Task: estimate the r2SCAN with HSE06 band edges result for N_O in Ta9VO25 in I-4 (8g (0.06, 0.43, 0.49)) (remark: further charges may be stable).
Answer: E_ZPL (electron capture, initial charge 0) 2.30 eV, reorganization energy for electron capture by the q = 0 defect 1.13 eV, average vibrational quantum for electron capture by a centre of charge 0 73 meV, lower-bound estimate of the Huang–Rhys parameter S for electron trapping in charge state 0 15.4, classical activation energy for non-radiative electron capture by a centre of charge 0 0.30 eV and photoluminescence peak energy for radiative recombination of a conduction-band electron with the defect in charge state 0 1.16 eV

Q: What does r2SCAN+rVV10 with HSE06 band edges give for V_Te in Zn3TeSe2 in Cc?
A: The E_ZPL (hole capture, initial charge +1) is 1.49 eV, the relaxation energy for hole capture in charge state +1 is 1.17 eV, the mean phonon energy E_ph for capture of a hole by the +1 charge state is 13 meV, the Huang–Rhys factor (lower bound) for hole capture in the +1 charge state is 90.0 and the classical hole capture barrier (q = +1) is 0.02 eV.